Computed values

Formula	Symmetry	Case	Method	Remark	Result
erbium nickel silicide (ErNi2Si2)	I4/mmm, #139	-	r²SCAN	-	interband ε2 at 0.5 eV 51; interband ε2 at 0.75 eV 43; interband ε2 at 1 eV 25; interband ε2 at 1.25 eV 16; interband ε2 at 1.5 eV 13; interband ε2 at 2 eV 9.5
β-strontium disilicide	-	electron transport	HSE06 with spin–orbit coupling	-	largest ratio of power factor to scattering time at 300 K 0.32 ×10¹⁰ W/(m K² s); largest ratio of power factor to scattering time at 600 K 0.40 ×10¹⁰ W/(m K² s); largest ratio of power factor to scattering time at 900 K 0.45 ×10¹⁰ W/(m K² s)
KNaS2O7	P-1, #2	-	r²SCAN	-	density of states effective mass for electrons 0.59 mₑ; 300 K effective density of conduction-band states NC 1.1e+19 per cm³; gap to the next-higher conduction band 1.14 eV; hole mass 20 mₑ; valence band DOS mass 14 mₑ; effective valence band density of states (300 K) 1.3e+21 per cm³
orthorhombic ruthenium ditelluride	-	-	r²SCAN	-	frequency of the highest polar LO mode 267 cm^-1
La-Y-Al compound La3YAl8	P3m1, #156	(0001)-oriented surface, top layer half a layer of Al, then La and, on the other side, top layer half a layer of Al, then La and 3 Al	r²SCAN	-	average surface energy 1.04 J m-2; azimuthally averaged mean surface stress (tensile > 0) 1.6 N/m
calcium magnesium copper antimonide (Ca3Mg2Cu2Sb4)	P-3m1, #164	121Sb Mössbauer effect	r2SCAN+rVV10	-	mean isomer shift δ with respect to InSb 1.86 mm/s
Rh-Pd compound Rh3Pd	P4/mmm, #123	-	r²SCAN	-	mean net atomic charge of Rh from Bader analysis 0.03 e; mean net atomic charge of Pd from Bader analysis -0.08 e
tin telluride (SnTe5)	C2/m, #12	-	r2SCAN+rVV10	-	layer exfoliation energy 20.4 meV Å⁻²; E_exf per atom 100 meV/atom; Fermi-level DOS of the isolated layer 0.12 per eV per atom; band overlap energy of an isolated layer 0.05 eV; work function of the layer 5.24 eV
Mo3ReS6Te2	Cm	at 4 GPa	rev-vdW-DF2	-	density of states within about 0.4 eV of the Fermi energy 0.256 states/eV per atom
chalcopyrite ZnGeSb2	-	-	r2SCAN with spin–orbit coupling	The undoped crystal's own electrons and holes change the coefficient by 10 μV/K or more up to 10¹⁸ per cm³ at 300 K, up to 10¹⁹ at 600 K and up to 10²⁰ at 900 K, and the second set's often at heavier doping and lower temperature too. Those values, of which some even have their sign reversed, hang on the gap, and on giving electrons and holes the same relaxation time. r2SCAN usually makes a gap too narrow. HSE06 gives these bands a gap of 0.47 eV	intrinsic Seebeck coefficient at 300 K with DOS scattering -126 uV/K; intrinsic Seebeck coefficient at 600 K with DOS scattering -72 uV/K; intrinsic Seebeck coefficient at 900 K with DOS scattering -49 uV/K
gadolinium manganese aluminum sulfide (Gd3MnAlS7)	P63, #173	-	HSE06	-	theoretical electronic band gap 2.83 eV
magnesium manganese selenide (MgMnSe2)	P-4m2, #115	-	r2SCAN+rVV10	-	elastic constant C11 77.9 GPa; elastic constant C12 32.9 GPa; elastic constant C13 46.6 GPa; elastic constant C33 64.9 GPa; elastic constant C44 22.7 GPa; elastic constant C66 9.3 GPa
W-Ru compound WRu3	Pm-3m, #221	-	PBEsol	-	theoretical electronic band gap 0.00 eV
Be2PN3	Cmc21	S on N's site, site 8b at 0.16 0.17 0.38, in the growth that favours it most	r2SCAN with HSE06 band edges	-	midgap formation energy 3.02 eV
Tl3Pu2VSe6	C2/m	-	r2SCAN+rVV10	-	Js 0.42 T; Fermi-level spin polarization 100 %
Rb-Ga-Bi compound RbGa2Bi2	I4/mmm, #139	-	r2SCAN+rVV10	-	atomic volume 32.8 Å³/atom
Gd-Sn compound Gd5Sn4	Pnma, #62	-	r²SCAN	-	mean net atomic charge of Gd from Bader analysis 1.34 e; mean net atomic charge of Sn from Bader analysis -1.67 e
Ta-terminated Ta2N(10−11)/Tl(0001) interface	-	-	r2SCAN+rVV10	-	work of separation 2.39 J m-2; effective work of adhesion min(W_sep, 2γ_metal) 0.938 J m-2; contact angle θ 0 degrees; interfacial distance 1.70 angstrom
barium cerium indium bromide (BaCeInBr6)	P-31c, #163	-	r2SCAN+U	-	In 5s-band center vs. VBM (occupied states) -2.44 eV; 5p-projected electron count per In site in the occupied bands 0.7; 4p-projected electron count per Br site in the occupied bands 5.5; Br 4p-band center vs. VBM (occupied states) -2.29 eV
La10Se19	P42/n	As on Se's site, site 8g at 0.07 0.61 0.75, in the growth that favours it most	r2SCAN+rVV10 with HSE06 band edges	further charges may be stable	midgap formation energy 0.15 eV
calcium rhodium silicide (CaRh6Si4)	P-6m2, #187	-	r²SCAN	-	interband ε2 at 0.5 eV 36; interband ε2 at 0.75 eV 31; interband ε2 at 1 eV 32; interband ε2 at 1.25 eV 29; interband ε2 at 1.5 eV 26; interband ε2 at 2 eV 21
MnSn3(PO4)4	Pm, #6	-	r2SCAN+U	-	net magnetization 0.00 μB per atom
CuMoTeO6	P21212, #18	-	r2SCAN with spin–orbit coupling	-	spin magnetization 0.10 T
Na2ZnGe2Se6	I4/mcm, #140	-	r²SCAN	-	cohesive energy 3.15 eV per atom
LaGaOS2	Pbcm, #57	-	r²SCAN	-	Ga quadrupolar coupling magnitude 19.7 MHz; highest pure quadrupole resonance frequency of gallium 11.4 MHz; principal EFG component Vzz at the O site 5.56 ×10²¹ V/m²; ηQ(O) 0.49; O quadrupolar coupling magnitude 3.44 MHz; highest pure quadrupole resonance frequency of oxygen 0.990 MHz
potassium gold hydride (KAuH3)	I4/mmm, #139	-	PBEsol	-	ΔEf -0.22 eV per atom
MgO2	Pa-3	Mg vacancy, in equilibrium with the phases into which the crystal would decompose	r2SCAN with HSE06 band edges	further charges may be stable	E_f(q = +1, EF = E_VBM) 1.95 eV; E_f(q = 0, EF = E_VBM) 3.02 eV; E_f(q = -1, EF = E_VBM) 4.83 eV; E_f(q = -2, EF = E_VBM) 7.30 eV
MnTiF6	Fm-3m	-	PET-OMat-S (machine-learned potential)	-	minimum optical phonon frequency ω_min at the Γ point (imaginary modes negative) -212.2 cm^-1
potassium cadmium palladium fluoride (K2CdPdF6)	Fm-3m, #225	-	r²SCAN	-	net magnetization 0.00 μB per atom
CeB4O6(OH)2Cl	Cc	-	r2SCAN+U	-	net magnetization 0.06 μB per atom
Sc(TeO3)F	Pnna	-	r²SCAN	-	frequency of the strongest IR mode 409 cm^-1; IR intensity of the most intense mode 835 km/mol; total intensity of the IR-active modes 5186 km/mol; frequency of the highest polar LO mode 839 cm^-1
yttrium nickel bismuth antimonide (Y4Ni4Bi3Sb5)	P-4m2, #115	-	r²SCAN	-	average Bader volume of Y 16.4 Å³; average Bader volume of Ni 14.8 Å³; average Bader volume of Bi 32.6 Å³; average Bader volume of Sb 29.0 Å³